First-principles data

Task: estimate the LAK result for AlB2-type CrB2 (space group P6/mmm).
Answer: net magnetic moment per formula unit 0.00 μB

Task: estimate the r²SCAN result for Mn10AlSi9N20 (space group P1).
Answer: net moment per formula unit 0.4 μB

Task: estimate the r2SCAN+U result for AlNiO4Sc (space group Imma).
Answer: total spin moment per formula unit 0.00 μB

Task: estimate the r²SCAN result for Ba5Hf3C2O10 (space group Pmma).
Answer: magnetic moment 0.00 μB per formula unit

Task: estimate the vdW-DF-cx result for Cu6Pd3Te5 (space group I4/mmm).
Answer: magnetic moment 0.00 μB/formula unit

Q: What does r²SCAN give for SrRuF6 (space group R-3m)?
A: The net magnetic moment is 0.00 μB per formula unit.

Task: estimate the r²SCAN result for Cu2SiSe3 (space group Cc).
Answer: net moment per formula unit 0.00 μB

Q: What does r2SCAN+D4 give for cinnabar-type HgSe?
A: The magnetic moment is 0.00 μB per formula unit.